Computed values

| Crystal | Symmetry | Case | lab value | Method | Remark | Result |
|---|---|---|---|---|---|---|
| NaMnBeGe2 | P4/nmm | - | - | r²SCAN | - | density ρ 4.52 g/cc; cohesive energy per atom 3.21 eV/atom; total density of states (TDOS) at EF 0.198 per eV per atom |
| CdZn5S6 | P3m1 | neutral sulfur vacancy defect (site 1 of 6), 36-atom simulation cell, with respect to the elemental phases | - | PBE+D3 | doubtful: it includes the strain energy of another functional's geometry | E_form 3.77 eV |
| carbon (C) | R-3m | ε_biax = -4.5% in the (0001) plane, all other strains zero | - | rev-vdW-DF2 | - | average nearest-neighbor distance 1.359 Å; d_min(C–first shell) 1.359 Å; d_max from C to its first coordination shell 1.359 Å |
| rock-salt titanium nitride(001) surface | Fm-3m | 6.3-Å-thick slab | - | GGA-PBE | - | electronic DOS in a window of about ±0.2 eV centered on the Fermi energy 0.388 states/eV per atom |
| LiPd2Al | Fm-3m | - | - | r²SCAN, for the best-conducting or the mean polarisation | above a zero of ε1 at 4.10 eV that is too damped to count | energy ħω_pl of the lowest plasma resonance (highest-conductivity or mean polarisation) 16.99 eV |
| ZnO | F-43m | -2.4% uniaxial strain along [110] | unstrained ZnO (zinc blende, F-43m): band gap = 3.27 eV | GW (G0W0 from PBE) | - | theoretical direct band gap 1.767 eV |
| lanthanum metaborate (LaB3O6) | C2/c | - | density = 4.2 g/cm³ (single crystal, X-ray density, X-ray diffraction) | HSE | - | theoretical minimum direct band gap 7.34 eV; density ρ 4.20 g/cc; energy relative to competing phases 1 meV/atom |
| K2MnO2 | Ibam | - | - | r²SCAN | - | density ρ 3.21 g/cc; cohesive energy per atom 3.70 eV/atom |